DFT results

## NdMgHg (space group P-62m)
r2SCAN results
density: 7.84 g/cm³
energy above competing phases: -59 meV/atom
states at Fermi level: 0.68 per eV per atom

## ZnTiSb2O6 (space group P1)
r2SCAN results
largest Pockels coefficient: 21.4 pm/V
largest n3r: 220 pm/V
largest n3r over the permittivity along the field: 9.05 pm/V

## CeOF (cerium oxide fluoride) (space group P4/nmm, No. 129)
r²SCAN+U results
net magnetic moment: 0.3 μB per atom

## FrTaN2 (space group I-42d, No. 122)
r2SCAN results
energy above hull: 0.0 meV/atom
density: 8.12 g/cm³
formation energy with spin-orbit coupling: -1.082 eV/atom

## InSe3 (space group P1), electrons
r²SCAN with spin–orbit coupling results
remark: The undoped crystal's own electrons and holes change the coefficient by 10 μV/K or more up to 10¹⁸ per cm³ at 900 K, and the second set's often at heavier doping and lower temperature too. Those values hang on the gap, and on giving electrons and holes the same relaxation time. r2SCAN usually makes a gap too narrow. HSE06 gives these bands a gap of 1.38 eV
Seebeck coefficient at 600 K (doping 1e+18 per cm³): -518 μV/K
Seebeck coefficient at 600 K (doping 1e+19 per cm³): -325 μV/K
Seebeck coefficient at 600 K (doping 1e+20 per cm³): -159 μV/K
Seebeck coefficient at 600 K (doping 1e+21 per cm³): -41 μV/K

## marcasite-type RuAs2 (space group Pnnm)
HSE06 with spin–orbit coupling results
undoped conductivity over relaxation time (a, 600 K): 0.00098 ×10¹⁸ per Ω m s
undoped conductivity over relaxation time (a, 900 K): 0.042 ×10¹⁸ per Ω m s
undoped conductivity over relaxation time (b, 600 K): 0.00074 ×10¹⁸ per Ω m s
undoped conductivity over relaxation time (b, 900 K): 0.033 ×10¹⁸ per Ω m s
undoped conductivity over relaxation time (c, 600 K): 0.00094 ×10¹⁸ per Ω m s
undoped conductivity over relaxation time (c, 900 K): 0.042 ×10¹⁸ per Ω m s

## W2C (space group Pbcn), dilute Si solute
r2SCAN results
remark: it replaces W
heat of solution at saturation: 2.66 eV
change of volume: -2.5 Å³ per solute atom

## LiCeSbO (space group P4/nmm), 121Sb Mössbauer spectrum
r2SCAN results
isomer shift against InSb (Sb): 0.48 mm/s
quadrupole coupling (Sb): 8.29 mm/s
field gradient Vzz (Sb): -18.9 ×10²¹ V/m²
field gradient's asymmetry (Sb): 0.95

## TiTa3Nb4 (space group P4/mmm)
r2SCAN results
bulk modulus: 169 GPa

## PdAu2Ga4 (space group C2/m, No. 12)
r2SCAN results
electrons per atom (filled shells, Ga 4p): 2.0
band centre from the Fermi level (filled shells, Ga 4p): -3.76 eV

## Sc3Ru2Cu (space group Cmmm, No. 65)
r2SCAN results
reflectance (450 nm): 41 %
reflectance (550 nm): 45 %
reflectance (633 nm): 47 %
reflectance (650 nm): 47 %

## Fe2NiB2 (space group Cmmm, No. 65)
r2SCAN results
volume: 9 Å³ per atom

## LaAcCr2O8 (space group I-4m2)
r²SCAN+U results
electrons per atom (filled shells, La 5d): 1.0
band centre from the valence band top (filled shells, La 5d): -4.53 eV
electrons per atom (filled shells, La 4f): 0.2
band centre from the valence band top (filled shells, La 4f): -3.57 eV
electrons per atom (filled shells, Cr 3d): 3.9
band centre from the valence band top (filled shells, Cr 3d): -4.98 eV

## GdCuS2 (space group P21/c, No. 14)
r2SCAN results
elastic constant (C44): 47.9 GPa
elastic constant (C55): 39.7 GPa
elastic constant (C66): 54.6 GPa
elastic constant (C15): 5.5 GPa
elastic constant (C25): -0.8 GPa
elastic constant (C35): -7.5 GPa

## Cs2RbSeF (space group P4/mmm, No. 123)
HSE06 results
theoretical least direct gap: 2.76 eV
theoretical band gap with spin-orbit coupling: 2.69 eV

## BaSrOsH6 (space group F-43m, No. 216)
RPA@r²SCAN results
formation energy: -0.6 eV per atom

## La3Pt2Au4 (space group C2/m, No. 12)
r2SCAN results
electrons per atom (filled shells, Au 5d): 9.6
band centre from the Fermi level (filled shells, Au 5d): -4.69 eV

## amorphous Ge0.33Si0.34Se0.33
r²SCAN with HSE06's shift results
remark: a learned potential made the glass; this method failed a lab check: Tauc gap, between like materials
theoretical Tauc gap: 1.119 eV

## AuAsTe (space group Cm, No. 8)
optB88-vdW results
theoretical band gap: 0.0 eV

## Pt5Au3Al (space group C2/m, No. 12)
r2SCAN results
theoretical band gap: 0.0 eV

## CuCo2Se3 (space group R3m, No. 160), non-spin-polarized
r²SCAN+rVV10 results
formation energy: -0.1 eV per atom

## In2Sn2S3 (space group C2/c, No. 15), (221) facet, S-terminated, with S and In4Sn4S2 beneath
r²SCAN+rVV10 results
surface energy: 0.4 J/m²

## V3RhIr2 (space group P4/mmm, No. 123)
r2SCAN results
states at the Fermi level per eV per atom of its element (V 3d): 1.19
states at the Fermi level per eV per atom of its element (Rh 4d): 0.37
states at the Fermi level per eV per atom of its element (Ir 5d): 0.36

## Zr3Pt/a-ZrO2
r2SCAN results
remark: a learned potential made the glass; this method failed a lab check: effective work function on HfO₂
effective work function: 3.66 eV

## U3F12·H2O (space group Cm)
r²SCAN+U results
bulk over shear modulus: 2.04
longitudinal sound speed: 4.51 km/s
transverse sound speed: 2.46 km/s
mean sound speed: 2.74 km/s
Debye temperature: 344 K
minimum lattice thermal conductivity: 0.93 W/(m K)

## CoC2N4H2 (cobalt(II) hydrogencyanamide) (space group Pnnm, No. 58)
r2SCAN results
bulk over shear modulus: 2.24
longitudinal sound speed: 4.70 km/s
transverse sound speed: 2.49 km/s
mean sound speed: 2.78 km/s
Debye temperature: 381 K
minimum lattice thermal conductivity: 1.1 W/(m K)

## diamond (carbon), nitrogen–boron defect pair (N_C–B_C)
HSE06 results
net spin moment (charge 0): 0 μB
net spin moment (charge -1): 1 μB

## Sc4Pd2Ag (space group R-3m)
r2SCAN results
permittivity at 633 nm (ε1): -3.7
permittivity at 633 nm (ε2): 10

## ordered MgSe0.5Te0.5 (space group I-42d, No. 122), -1.5% biaxial strain parallel to (100)
GW (G0W0@r²SCAN) results
theoretical smallest direct gap: 3.978 eV

## LiTmTa5 (space group P4/nmm)
r2SCAN results
remark: 4f moments left out; the magnetic order is undecided
largest atomic moment: 0.26 μB
magnetisation: 0.00 T
size of the spin polarisation at Fermi level: 0.00 %
lead of parallel spins over the best other order: -2 meV per magnetic atom

## La2YMg (space group P4mm, No. 99)
r2SCAN results
electrons outside the atoms per formula unit: 0.04

## BiSb3STe5 (space group Pm, No. 6), uniaxial strain ∥ [001]: +2.4%
r²SCAN+D3(BJ) results
lowest optical phonon at the zone centre (negative if imaginary): 32.59 cm⁻¹